crystal & symmetry & functional & result \\
\hline
hexagonal Al3CoZr3Ge2 & P-62m & r2SCAN & bulk modulus K 130 GPa \\
orthorhombic FeMn3Sr6O14 & Amm2 & r2SCAN+U & Sr 4d contribution to N(E_F) in states per eV per Sr atom 0.003; Mn 3d contribution to N(E_F) in states per eV per Mn atom 0.030; Fe 3d contribution to N(E_F) in states per eV per Fe atom 0.20; O 2p contribution to N(E_F) in states per eV per O atom 0.061 \\